{"compound": "Y4Zn3Ga", "space_group": "R-3m", "method": "SevenNet-0 (machine-learned potential)", "elastic constant C44 [GPa]": 19.40, "Poisson's ratio (Hill average)": 0.356}
{"compound": "Cs4Fe2O5", "space_group": "C2/c", "method": "HSE06", "sizes of the largest moments within atomic spheres (Fe) [μB]": 3.66, "sizes of the largest moments within atomic spheres (O) [μB]": 0.24}
{"compound": "hexagonal CrSi2", "system": "Cr vacancy", "method": "r2SCAN with HSE06 band edges", "transition level above valence band (-2/-3) [eV]": 0.84, "transition level below conduction band (-2/-3) [eV]": 0.54}
{"compound": "FePdNi", "space_group": "Cmcm", "method": "PBEsol+DMFT", "largest lasting moment of a d shell in the paramagnet [μB]": 2.574, "largest instantaneous moment of a d shell [μB]": 2.791}
{"compound": "Ti2Rh", "space_group": "I4/mmm", "method": "r²SCAN", "mean phonon frequency (Ti) [cm-1]": 244, "mean phonon frequency (Rh) [cm-1]": 151}
{"compound": "Al2Te3", "space_group": "Cc", "method": "strained cells' levels (r2SCAN, without spin-orbit coupling)", "holes' deformation potential [eV]": 1.2}
{"compound": "LaPt6Ge3Si", "space_group": "P-6m2", "method": "r²SCAN", "interband ε2 (0.5 eV)": 49, "interband ε2 (0.75 eV)": 47, "interband ε2 (1 eV)": 42, "interband ε2 (1.25 eV)": 26, "interband ε2 (1.5 eV)": 21, "interband ε2 (2 eV)": 17}
{"compound": "Zn2SnSiP4", "space_group": "I-4", "system": "Zn vacancy, site 2c at 0 0.5 0.25", "method": "r2SCAN with HSE06 band edges", "remark": "further charges may be stable", "transition level above valence band (+2/-2) [eV]": 0.51, "transition level below conduction band (+2/-2) [eV]": 1.44}
{"compound": "Ca2Mg3Pt2Ga", "space_group": "Cm", "method": "r²SCAN", "unscreened plasma energy of free electrons [eV]": 4.10, "least unscreened plasma energy over polarisations [eV]": 2.68, "lowest plasmon [eV]": 10.09, "plasmonic quality −ε1/ε2 at 633 nm": 0.86, "sunlight absorbed by an opaque piece [%]": 33, "daylight through a 10 nm film [%]": 39}
{"compound": "Pb6LaO7Br", "space_group": "Cmcm", "method": "r2SCAN+rVV10", "remark": "without LO-TO splitting", "top optical phonon [cm⁻¹]": 551}
{"compound": "fcc Pt", "system": "at 300 K", "method": "r²SCAN", "cubic forces at classical thermal displacements percent of harmonic": 16, "four phonon percent of heat carrying phonons scattering": 9, "tunnelling percent of conductivity": 0.00}
{"compound": "BaPdCuSn2", "space_group": "I-4m2", "method": "r²SCAN", "interband ε2 (0.5 eV)": 39, "interband ε2 (0.75 eV)": 17, "interband ε2 (1 eV)": 15, "interband ε2 (1.25 eV)": 14, "interband ε2 (1.5 eV)": 14, "interband ε2 (2 eV)": 10}
{"compound": "alpha-RuP4", "space_group": "P21/c", "method": "HSE06 + SOC", "undoped carriers of each sign (900 K) [per cm³]": 3.3e+16}
{"compound": "Sr2Pt5Ga4", "space_group": "Fmmm", "method": "r²SCAN", "electrons per atom (filled shells, Pt 5d)": 9.1, "band centre from the Fermi level (filled shells, Pt 5d) [eV]": -3.67, "electrons per atom (filled shells, Ga 4s)": 1.3, "band centre from the Fermi level (filled shells, Ga 4s) [eV]": -7.01, "electrons per atom (filled shells, Ga 4p)": 2.3, "band centre from the Fermi level (filled shells, Ga 4p) [eV]": -3.66}
{"compound": "Rb2KCrBr6", "space_group": "P21/c", "method": "r2SCAN+U+rVV10", "electrons per atom (filled shells, Br 4p)": 5.6, "band centre from the valence band top (filled shells, Br 4p) [eV]": -1.13}
{"compound": "Ni12Ga3Sn", "space_group": "P4/mmm", "method": "r²SCAN", "nearest neighbours (Ni–Ga) [Å]": 2.49, "nearest neighbours (Ni–Ni) [Å]": 2.49, "nearest neighbours (Ni–Sn) [Å]": 2.54}
{"compound": "Sc2Pd2Ga3Ge", "space_group": "Cm", "method": "r²SCAN", "shear modulus [GPa]": 60.0, "Young's modulus [GPa]": 154, "Poisson ratio": 0.29, "density [g/cm³]": 7.24, "hydrostatic bulk modulus [GPa]": 120, "universal anisotropy index": 0.43}
{"compound": "LiAgGa2Se4", "space_group": "I-4", "system": "(100) surface", "method": "r2SCAN+rVV10", "surface energy [J/m²]": 0.66}
{"compound": "BaAs2F8", "space_group": "C2/m", "method": "r2SCAN+rVV10", "elastic constant (C11) [GPa]": 56.6, "elastic constant (C12) [GPa]": 19.2, "elastic constant (C13) [GPa]": 21.8, "elastic constant (C22) [GPa]": 76.9, "elastic constant (C23) [GPa]": 16.9, "elastic constant (C33) [GPa]": 47.0}
{"compound": "amorphous ZrO2/crystalline Al interface, with 2 O/nm² at the interface", "method": "r²SCAN", "remark": "a learned potential made the glass; this method failed its lab check", "effective work function [eV]": 3.547}
{"compound": "cubic SrSe(100)/cubic GaSb(100) junction", "method": "r2SCAN+rVV10 with HSE06 band edges", "valence offset (film less substrate) [eV]": -1.94, "conduction offset (film less substrate) [eV]": 0.384}
{"compound": "Pm-3m ScRh3(100) on Fm-3m RbF(100)", "method": "r2SCAN+rVV10 with HSE06 band edges", "remark": "this method failed a lab check: a barrier's change between two metals on one substrate", "electron barrier [eV]": 0.725, "hole barrier [eV]": 7.02}
{"compound": "BiAlS", "space_group": "C2/m", "method": "HSE06", "calculated band gap with spin-orbit coupling [eV]": 0.00}
{"compound": "P63/mmc Ti2AlN(10-10) on Pnma GaO2H(100)", "method": "r2SCAN+rVV10", "remark": "this method failed a lab check: work of separation", "work of separation [J/m²]": 1.01}
{"compound": "CdGa4P4S", "space_group": "R3m", "method": "r²SCAN", "bulk over shear modulus": 1.76, "longitudinal sound speed [km/s]": 5.77, "transverse sound speed [km/s]": 3.28, "mean sound speed [km/s]": 3.65, "Debye temperature [K]": 393, "minimum lattice thermal conductivity [W/(m K)]": 0.90}
{"compound": "HfFeMg4", "space_group": "F-43m", "method": "BLYP", "remark": "not the ground state; doubtful: it includes the strain energy of another functional's geometry", "energy of formation [eV per atom]": 0.41}
{"compound": "K2CdPb", "space_group": "Cmcm", "system": "n-type conduction", "method": "HSE06 + SOC", "Seebeck coefficient at 900 K (doping 1e+18 per cm³) [μV/K]": -108, "Seebeck coefficient at 900 K (doping 1e+19 per cm³) [μV/K]": -145, "Seebeck coefficient at 900 K (doping 1e+20 per cm³) [μV/K]": -230, "Seebeck coefficient at 900 K (doping 1e+21 per cm³) [μV/K]": -90}
{"compound": "Y10Si17", "space_group": "Imm2", "method": "r²SCAN", "states at the Fermi level per eV per atom of its element (Y 4d)": 0.31, "states at the Fermi level per eV per atom of its element (Si 3p)": 0.10}
{"compound": "Mn3Fe4", "space_group": "I4/mmm", "system": "(001) surface", "method": "BEEF-vdW, on RPBE's structures", "adsorption energy of O by BEEF-vdW [eV]": -1.22}
{"compound": "BiCoSe", "space_group": "P213", "system": "Bi vacancy", "method": "r2SCAN with HSE06 band edges", "unpaired electrons (charge +3)": 2}
{"compound": "TiS3", "space_group": "Cmcm", "system": "electrons", "method": "HSE06 + SOC", "Seebeck coefficient at 300 K (doping 1e+18 per cm³) [μV/K]": -504, "Seebeck coefficient at 300 K (doping 1e+19 per cm³) [μV/K]": -309, "Seebeck coefficient at 300 K (doping 1e+20 per cm³) [μV/K]": -134, "Seebeck coefficient at 300 K (doping 1e+21 per cm³) [μV/K]": -37}
{"compound": "Pd3Sn/InGaAs2(110) metal-semiconductor junction", "method": "r²SCAN", "interface energy [J/m²]": 0.46}